1. Mg2PdCu [P4/mmm]: r2SCAN meta-GGA mean Bader basin volume (Mg) 5.7 Å³, mean Bader basin volume (Pd) 27.8 Å³, mean Bader basin volume (Cu) 22.8 Å³
2. PPtSc [P2₁/m]: r2SCAN meta-GGA mean Bader basin volume (Sc) 10.2 Å³, mean Bader basin volume (Pt) 19.8 Å³, mean Bader basin volume (P) 17.2 Å³
3. ZrRh [Cmcm]: r2SCAN meta-GGA mean Bader basin volume (Zr) 13.8 Å³, mean Bader basin volume (Rh) 22.2 Å³
4. C26H24CoN10O4S4 [P-1]: r2SCAN+rVV10 mean Bader basin volume (Co) 9.0 Å³, mean Bader basin volume (C) 10.0 Å³, mean Bader basin volume (O) 18.0 Å³, mean Bader basin volume (N) 15.1 Å³, mean Bader basin volume (H) 4.8 Å³, mean Bader basin volume (S) 26.3 Å³
5. AuBi₃Ni [P2₁/m]: r2SCAN+rVV10 mean Bader basin volume (Ni) 13.4 Å³, mean Bader basin volume (Au) 26.4 Å³, mean Bader basin volume (Bi) 27.4 Å³
6. CrNbRuTa [F4̄3m]: r2SCAN meta-GGA mean Bader basin volume (Ta) 14.8 Å³, mean Bader basin volume (Nb) 13.8 Å³, mean Bader basin volume (Cr) 13.0 Å³, mean Bader basin volume (Ru) 19.3 Å³
7. C₃Cu₃Hf₂V₄ [C2/c]: r2SCAN meta-GGA mean Bader basin volume (Hf) 13.5 Å³, mean Bader basin volume (V) 9.4 Å³, mean Bader basin volume (Cu) 16.2 Å³, mean Bader basin volume (C) 11.1 Å³
8. Au₈Ca₃Si₃ [C2/m]: r2SCAN meta-GGA mean Bader basin volume (Ca) 13.1 Å³, mean Bader basin volume (Au) 23.9 Å³, mean Bader basin volume (Si) 14.1 Å³
9. CaCoY [C2/m]: r2SCAN meta-GGA mean Bader basin volume (Ca) 19.7 Å³, mean Bader basin volume (Y) 33.1 Å³, mean Bader basin volume (Co) 29.3 Å³
10. Ni₂PtRhW [P2₁/m]: r2SCAN meta-GGA mean Bader basin volume (W) 13.1 Å³, mean Bader basin volume (Ni) 10.9 Å³, mean Bader basin volume (Rh) 14.4 Å³, mean Bader basin volume (Pt) 16.4 Å³
11. CoMgZn₁₂ [C2/m]: r2SCAN meta-GGA mean Bader basin volume (Mg) 5.9 Å³, mean Bader basin volume (Co) 14.5 Å³, mean Bader basin volume (Zn) 14.9 Å³
12. C₃H₃F₃LiNO₃S [P2₁/c]: r2SCAN+rVV10 mean Bader basin volume (F) 15.0 Å³